{"formula": "MgMnCl₄ (magnesium manganese chloride)", "sg": "P2/m, No. 10", "case": "double counting: following, kelvin: 600", "xc": "PBEsol+DMFT at 600 K", "relative DMFT spectral weight of the magnetic ions at the poorer gap edge (taken as 0 for no gap or a gap set by a wide band) [%]": 48, "DMFT average long-lived local moment per Mn atom [Bohr magnetons]": 4.9}
{"formula": "TiSiO₄", "sg": "I4̄m2, No. 119", "xc": "PBEsol+U", "remark": "doubtful", "hole conductivity effective mass (directional harmonic mean) [m_0]": 3.539}
{"formula": "HfPdGe", "sg": "F-43m", "xc": "r2SCAN+rVV10", "average volume per atom [Å^3/atom]": 18.7}
{"formula": "ZnTa₂O₆ (zinc tantalum oxide)", "sg": "C2/m, No. 12", "case": "at a pressure of 20 GPa", "xc": "GGA-PBEsol", "lattice constant a [angstrom]": 9.418, "unit-cell edge length b [angstrom]": 3.646, "lattice constant c [angstrom]": 6.108, "ρ [g/cm^3]": 9.077, "average nearest-neighbor distance ⟨d_NN⟩ [angstrom]": 1.852, "shortest Zn–neighbor distance in the first coordination shell [angstrom]": 1.840}
{"formula": "MnPdAs (manganese palladium arsenide)", "sg": "P4/nmm, No. 129", "xc": "GGA-PBE", "net magnetic moment μ [μB per atom]": 1.32}
{"formula": "TlH₂SCl", "sg": "Pmma, No. 51", "xc": "DD-r2SCANH with spin-orbit coupling", "computed electronic band gap [eV]": 4.35}
{"formula": "Cs₂Al₂Sb₂O₇", "sg": "P3̄m1, No. 164", "xc": "HSE06", "computed E_g^dir [eV]": 4.82}
{"formula": "PrSCl", "sg": "P2₁/c, No. 14", "xc": "GGA-PBE", "formation energy per atom [eV atom⁻¹]": -2.21}
{"formula": "LiTiIrSn intermetallic", "sg": "F4̄3m, No. 216", "xc": "HSE06", "computed E_g^dir [eV]": 2.17}
{"formula": "ScCuSi", "sg": "Pnma", "xc": "GGA-PBE", "formation energy per atom [eV atom⁻¹]": -0.67}
{"formula": "Tl₂Sb (thallium antimonide)", "sg": "Pnma, No. 62", "case": "treated as non-magnetic", "xc": "r²SCAN", "formation energy per atom [eV atom⁻¹]": -0.01}
{"formula": "CeSi₂ (cerium silicide)", "sg": "I4₁/amd, No. 141", "xc": "r²SCAN", "remark": "the magnetic order is undecided", "largest atom-resolved magnetic moment [Bohr magnetons]": 0.81, "saturation magnetization [T]": 0.17, "absolute value of the spin polarization at E_F [%]": 14, "min(E_non-FM) − E_FM [meV per magnetic atom]": 2}